Computed values

rVV10 gives trigonal Hf2 S3 Se1 (P3̄m1) a unit cell volume of 282.6 Å³ and a number of formula units Z of 2.
DFT-PBE gives YLuN2 (P4/mmm) a conventional cell volume (Z = 1) of 56.81 Å³.
PET-OMat-S (machine-learned potential) predicts that orthorhombic Ge1 Ir4 Si1 (Pmn2₁) has a cell volume V of 170.3 Å³ and a number of formula units Z of 2.
hybrid DFT (HSE06) gives hexagonal Cs1 S2 Sc1 (P6₃/mmc) a volume of the conventional unit cell of 206.3 Å³ and a number of formula units Z of 2.